DFT results

Rb$_{2}$OsO$_{3}$ in #176, recoil-free γ-ray resonance absorption by osmium-189; r²SCAN+rVV10; isomer shift against a source of ¹⁸⁹Ir (Os): -2.65 mm/s
ZrPdSi in #62; DFT (r2SCAN); rms displacement along one axis at 298 K (Zr): 0.061 Å; rms displacement along one axis at 298 K (Pd): 0.066 Å; rms displacement along one axis at 298 K (Si): 0.067 Å
sodium aurate in #63; DFT (r2SCAN); highest phonon frequency: 690 cm-1; highest longitudinal phonon frequency at gamma: 690 cm-1; mean phonon frequency: 298 cm-1; Debye temperature of the mean phonon frequency: 571 K; widest phonon gap: 179 cm-1; zero point energy: 55.4 meV/atom
ordered PdGa$_{0.75}$Al$_{0.25}$ in #146; DFT (r2SCAN); field gradient Vzz (Ga): -5.60 ×10²¹ V/m²; field gradient's asymmetry (Ga): 0.18; quadrupole coupling size (Ga): 23.1 MHz; highest NQR line (Ga): 11.6 MHz; field gradient Vzz (Al): -1.97 ×10²¹ V/m²; field gradient's asymmetry (Al): 0.00